Calculated properties

DFT (r2SCAN) gives Zr8C5N3 (space group #166) a resistivity ρ at 300 K of 14.0 μΩ·cm.
DFT (r2SCAN) gives a neutral Al vacancy in B-type AlP3O9 (space group P21/c) (Al-rich) an energy of formation of 16.02 eV.
r²SCAN and r²SCAN+rVV10 predicts that AgP15 (space group P-1) has a static relative permittivity of 10.6.
r²SCAN + SOC predicts that Ga3MnHf2 (space group #194) has a MCA constant of 1.26 MJ/m³ and an anisotropy energy E_ani of 0.78 meV per magnetic atom.
DFT (r2SCAN) gives GaZn5Ti4 (space group #12) a 46 component of the elastic stiffness tensor in Voigt notation of 10.1 GPa.
DFT (LDA) gives BiRuTiLi (space group #216) a lowest Γ-point phonon frequency excluding acoustic modes (imaginary reported as negative) of 175.4 cm^-1.
r²SCAN+rVV10 shifted to the HSE06 gap predicts that C4H4N4Cl2 (space group P21/c) has an optical absorption edge at 1 μm⁻¹ (direct transitions only) of 3.00 eV, a calculated absorption threshold measured from the band-gap energy of 0.09 eV, an optical absorption edge at 10 μm⁻¹ (direct transitions only) of 3.03 eV, a direct absorption coefficient at 589 nm of 0.00 per μm and a η_max of an ideal 0.5 μm thick solar cell (direct transitions only) of 4.1 %.
DFT (r2SCAN) predicts that ZnKSb (space group #187) has a net spin moment of 0.00 μB/atom.
PET-OMat-S (machine-learned potential) predicts that La3CuHfSe7 (space group P63) has an elastic modulus C44 of 19.68 GPa, a Hill-averaged Poisson ratio of 0.329, an isotropic aggregate VP of 3.356 km s⁻¹, a vt (polycrystal) of 1.693 km s⁻¹ and a θD from the mean sound velocity of 188.9 K.
r²SCAN + SOC predicts that holes in Sn3Se2S2 (space group C2/m) (remark: The undoped crystal's own electrons and holes change the coefficient by 10 μV/K or more up to 10¹⁸ per cm³ at 600 K and up to 10¹⁹ at 900 K, and the second set's often at heavier doping and lower temperature too. Those values, of which some even have their sign reversed, hang on the gap, and on giving electrons and holes the same relaxation time. r2SCAN usually makes a gap too narrow. HSE06 gives these bands a gap of 0.94 eV) has an absolute Seebeck coefficient S(T = 300 K) at doping level N = 1e+18 cm⁻³ of 540 μV/K, an absolute Seebeck coefficient S(T = 300 K) at doping level N = 1e+19 cm⁻³ of 342 μV/K, an absolute Seebeck coefficient S(T = 300 K) at doping level N = 1e+20 cm⁻³ of 153 μV/K and an absolute Seebeck coefficient S(T = 300 K) at doping level N = 1e+21 cm⁻³ of 34 μV/K.
hybrid DFT (HSE06) gives CeLiRbBr6 (space group #163) a calculated direct gap Eg^dir of 2.69 eV, a bandgap calculated with spin–orbit coupling (SOC) of 2.44 eV and a calculated minimum direct band gap with spin-orbit coupling of 2.44 eV.
DFT (r2SCAN) predicts that amorphous Si87Al13 oxynitride with 29% N (remark: a learned potential made the glass) has an E_form of -2.300 eV per atom.
r²SCAN+rVV10 shifted to the HSE06 gap predicts that Na6GeI8 (space group #225) has a refractive index extrapolated to infinite wavelength of 2.01, a high-frequency dielectric constant of 4.06, a refractive index at 589 nm of 2.11, an Abbe's number of 14, an optical absorption edge at 1 μm⁻¹ (direct transitions only) of 3.79 eV and a calculated absorption threshold measured from the band-gap energy of 0.19 eV.
r²SCAN+rVV10 predicts that I-42d AgGaS2(103) on I-42d AgAlS2(103), fit 4 (remark: not checked against measurements) has a VBM of AgGaS2 relative to AgAlS2 of 0.25 eV and a CBM of AgGaS2 relative to AgAlS2 of -0.69 eV.
DFT (r2SCAN) gives GaPtScSi (space group #36) an absolute value of the nuclear quadrupole coupling constant of gallium of 10.6 MHz, a highest ν_NQR(Ga) of 5.54 MHz and a principal component of the electric field gradient at the silicon site of 1.60 ×10²¹ V/m².
DFT (r2SCAN) predicts that Zr2TaB6 (space group P6/mmm) has a mean atomic volume of 9.8 A^3/atom.
DFT (r2SCAN) predicts that InAgBa2O4 (space group #123) has an effective hole mass parallel to the ab plane of 0.48 m_e.
r²SCAN+U predicts that CuNi3O6 (space group Cmmm) has a Fermi-level density of states of 0.12 per eV per atom.
r²SCAN+rVV10 gives P-6m2 InSe(0001)/R-3m CdCl2(0001) a work of separation W_sep of 0.232 J/m^2, a shortest interatomic distance across the interface of 3.80 Å and an interface dipole Δ of 0.0558 eV.
r²SCAN+rVV10 gives magnesium hexafluoroarsenate (Mg(AsF6)2) (space group #2) (temperature: 300 K) a phonon frequency below which 50% of the heat is carried for a grain size of 100 nm of 55 cm^-1 and a phonon frequency below which 90% of the heat is carried for a grain size of 100 nm of 248 cm^-1.
r²SCAN+rVV10 gives CsAtCl6 (space group R-3m) a Cs 5p electron count per atom (filled states) of 6.0, an occupied Cs 5p band centre relative to the VBM of -5.95 eV, an At 6p electron count per atom (filled states) of 3.1, a Cl 3p electron count per atom (filled states) of 5.4 and an occupied Cl 3p band centre relative to the VBM of -1.26 eV.
DFT (r2SCAN) gives Pt5RhY8 (space group #82) a 11 component of the elastic stiffness tensor in Voigt notation of 142 GPa, a 12 component of the elastic stiffness tensor in Voigt notation of 59.9 GPa, a 13 component of the elastic stiffness tensor in Voigt notation of 60.4 GPa, a 33 component of the elastic stiffness tensor in Voigt notation of 144 GPa, a 44 component of the elastic stiffness tensor in Voigt notation of 9.8 GPa and a 66 component of the elastic stiffness tensor in Voigt notation of 9.0 GPa.
optB86b-vdW gives RuRh3 (space group #221) (in the unit cell of Rh3Co) an electronic density of states near the Fermi level (within about 0.2 eV) of 1.140 states/eV per atom and an average Fermi velocity of 5.398 10⁵ m/s.
r²SCAN+rVV10 gives Ca2TeBr2 (space group #164) a principal component of the electric field gradient at the calcium site of 0.57 ×10²¹ V/m², an electric field gradient asymmetry η at the calcium nucleus of 0.00, an absolute value of the nuclear quadrupole coupling constant of calcium of 0.558 MHz, a highest ν_NQR(Ca) of 0.119 MHz, a principal component of the electric field gradient at the tellurium site of 2.21 ×10²¹ V/m² and an electric field gradient asymmetry η at the tellurium nucleus of 0.00.